Simulation summary

According to AMSET without the carriers' screening of phonons (r2SCAN's bands fitted to HSE06's, with spin-orbit coupling), In6S7 (P21/m) (temperature: 900, bands: hse06, carriers: holes, doping: 19) has a p-type Seebeck coefficient S (10¹⁹ cm⁻³, 900 K, AMSET) of 331 μV K⁻¹, a p-type PF_max (AMSET, 900 K) of 1.6 μW/(cm K²), a peak thermoelectric power factor (PF) for holes along the most favorable axis calculated with AMSET at 900 K of 2.8 μW/(cm K²), a best-to-worst-axis S²σ ratio at 900 K from AMSET, at the hole concentration that maximises the best-axis S²σ of 8.6 and a maximum p-type thermoelectric figure of merit at 900 K (assumed κL) of 0.13. At the AMSET without the carriers' screening of phonons (r2SCAN's bands fitted to HSE06's, with spin-orbit coupling) level, SnSe₂ (Fd-3m, cubic) (temperature: 900, bands: hse06, carriers: holes, doping: 19) shows a p-type Seebeck coefficient S (10¹⁹ cm⁻³, 900 K, AMSET) of 603 μV K⁻¹, a p-type PF_max (AMSET, 900 K) of 24.1 μW/(cm K²), a peak thermoelectric power factor (PF) for holes along the most favorable axis calculated with AMSET at 900 K of 24.1 μW/(cm K²), a best-to-worst-axis S²σ ratio at 900 K from AMSET, at the hole concentration that maximises the best-axis S²σ of 1.0 and a maximum p-type thermoelectric figure of merit at 900 K (assumed κL) of 1.41. According to AMSET without the carriers' screening of phonons (r2SCAN's bands fitted to HSE06's, with spin-orbit coupling), Ag2HgGeS4 (I-42m) (temperature: 900, bands: hse06, carriers: holes, doping: 19) has a p-type Seebeck coefficient S (10¹⁹ cm⁻³, 900 K, AMSET) of 571 μV K⁻¹, a p-type PF_max (AMSET, 900 K) of 10.9 μW/(cm K²), a peak thermoelectric power factor (PF) for holes along the most favorable axis calculated with AMSET at 900 K of 11.2 μW/(cm K²), a best-to-worst-axis S²σ ratio at 900 K from AMSET, at the hole concentration that maximises the best-axis S²σ of 1.1 and a maximum p-type thermoelectric figure of merit at 900 K (assumed κL) of 0.70.